| formula | method | largest imaginary phonon frequency (r2SCAN+U, reported as negative, 0 if none) [cm⁻¹] | highest lattice vibrational frequency from r2SCAN with a Hubbard U correction [cm⁻¹] | centroid of the r2SCAN+U phonon DOS [cm⁻¹] | upper limit over lower limit of the lowest-frequency gap in the r2SCAN+U phonon spectrum (set to 1 without a gap) | zero-point energy (r2SCAN+U) [meV atom⁻¹] | vibrational entropy at 298 K (r2SCAN+U) [J/(mol K)] |
|---|---|---|---|---|---|---|---|
| 2H-AgFeO2 | harmonic phonons (r2SCAN+U, with PBEsol+U's Born charges) | 0 | 665 | 306 | 1 | 56.9 | 92.8 |